Compound & Symmetry & Method & Electronic dielectric permittivity εel (r2SCAN meta-GGA) \\
\hline
Na5VO4F2 & P2_1, monoclinic & r²SCAN & 2.28 \\
LiC2O2 & C2/m, monoclinic & r²SCAN & 2.77 \\
GaSbO4 & I4_1md, tetragonal & r²SCAN & 4.08 \\
Li2CdSiO4 & Pmn2_1, orthorhombic & r²SCAN & 3.05 \\
CsPaS3 & Pm-3m, cubic & r²SCAN & 7.38 \\
BeThO3 & Pm-3m & r²SCAN & 5.36 \\
K2S2 & P-62m, hexagonal & r²SCAN & 3.01 \\
LiYZnN2 & P3m1, trigonal & r²SCAN & 6.85 \\
Mg2GeO4 & Fd-3m & r²SCAN & 3.16 \\
LuInGa2O6 & P-1, triclinic & r²SCAN & 3.77 \\
K2TeO3 & P-3 & r²SCAN & 2.71 \\
ordered Ba0.125Ca0.875BrF & Pmm2, orthorhombic & r²SCAN & 3.13 \\